formula & symmetry & method & result \\
\hline
C$_2$H$_6$Cl$_5$SeTa & Cmc2$_1$ & r²SCAN+D3(BJ) & unit cell volume 1032 Å³; number of formula units Z 4 \\
Al$_2$PSb & P$\bar{4}$m2 & SCAN & unit cell volume 97.92 Å³; number of formula units Z 1 \\
Si$_2$TaZr$_2$ & P4/mbm & PET-OMat-S (machine-learned potential) & unit cell volume 177.2 Å³; number of atoms in the cell 10; volume per atom 17.72 Å³ \\
Mg6Rh & Cmcm & r2SCAN & unit cell volume 568.4 Å³; number of atoms in the cell 28 \\
BCoMnO$_5$ & P2$_1$/c & r2SCAN & unit cell volume (Z = 4) 270.4 Å³ \\
delafossite CuLaO$_2$ & - & PBEsol & unit cell volume (hexagonal axes, Z = 3) 212.2 Å³; volume per atom 17.68 Å³ \\
CuP$_3$Si$_2$ & Cm & SevenNet-l3i5 (machine-learned potential) & unit cell volume 214.1 Å³; number of formula units Z 2 \\
Ag$_3$Ta$_5$ & Cmm2 & PET-MAD-S 1.6 (machine-learned potential) & unit cell volume 283.4 Å³; number of atoms in the cell 16 \\
Sc2Te3 & C2/c & r2SCAN & unit cell volume 1212 Å³; number of atoms in the cell 40 \\
rock-salt ClLi & - & r2SCAN & unit cell volume 133.6 Å³; number of atoms in the cell 8 \\
S$_4$TiW & P2$_1$/m & r²SCAN+rVV10 & unit cell volume 225.0 Å³; number of formula units Z 2; volume per atom 18.75 Å³ \\
AuTl$_2$ & I4/mcm & r2SCAN & unit cell volume 307.2 Å³; number of formula units Z 4 \\
AuCrS2 & P-3m1 & PET-OMat-S (machine-learned potential) & unit cell volume 69.74 Å³; number of formula units Z 1; volume per atom 17.44 Å³ \\
CrO$_5$P & P4/n & HSE06+D3 & unit cell volume (Z = 2) 156.7 Å³; volume per atom 11.19 Å³ \\
Mg5In2Ga & I4/mcm & r2SCAN & unit cell volume 699.8 Å³; number of formula units Z 4; volume per atom 21.87 Å³ \\
BrPRb$_4$ & P$\bar{6}$m2 & PET-MAD-S 1.6 (machine-learned potential) & unit cell volume (6 atoms) 226.0 Å³ \\
Ge$_3$O$_8$Ti & Pmmm & PBEsol & unit cell volume (Z = 1) 116.2 Å³ \\
P$_2$Pd$_2$Ta & P$\bar{3}$m1 & r2SCAN & unit cell volume 78.52 Å³; number of formula units Z 1 \\
fcc Ag & - & PBE & unit cell volume (4 atoms) 71.99 Å³ \\
NdO$_2$Rb & R$\bar{3}$m & PBEsol & unit cell volume (hexagonal axes) 215.2 Å³; number of atoms in the cell 12 \\
Al$_9$Ni$_2$Sr$_3$ & Immm & r²SCAN+rVV10 & unit cell volume 584.6 Å³; number of atoms in the cell 28 \\
K$_2$O$_4$S & Pnma & r²SCAN+D3 & unit cell volume (Z = 4) 419.2 Å³ \\
GaHfNiPd & F$\bar{4}$3m & r2SCAN & unit cell volume (16 atoms) 239.5 Å³ \\
CN$_3$Nb$_4$ & Pmm2 & PBEsol & unit cell volume 86.18 Å³; number of atoms in the cell 8 \\
CaClI & C2/m & HSE06+D3(BJ) & unit cell volume (Z = 8) 786.4 Å³ \\
Nb$_2$PdTi$_3$ & P4/mmm & vdW-DF3-opt2 & unit cell volume 98.71 Å³; number of formula units Z 1 \\
B$_2$Ir$_2$Pb & I4/mmm & LDA & unit cell volume 135.7 Å³; number of formula units Z 2 \\
AlBa$_2$F$_{11}$V$_2$ & P3$_2$ & r²SCAN+U & unit cell volume 668.2 Å³; number of formula units Z 3 \\
Hg$_2$MgTe$_3$ & P3m1 & MACE-MPA-0 (machine-learned potential) & unit cell volume (6 atoms) 217.7 Å³; volume per atom 36.28 Å³ \\
MoReTe4 & P-6m2 & PBE+D3(BJ) & unit cell volume 145.3 Å³; number of formula units Z 1 \\
CoNb$_8$ & I4/mmm & MACE-MPA-0 (machine-learned potential) & unit cell volume (Z = 2) 311.1 Å³ \\
Al$_5$Mo$_3$ & Cmmm & GAM & unit cell volume 238.6 Å³; number of formula units Z 2 \\